compound	theory	remark	added thickness [Å]	energy per cation from its crystalline oxide [eV]
amorphous SiO2/HfO2 with an oxide layer of 75% Ba and 25% Cs	r²SCAN	a learned potential made the glass	3.31	-1.47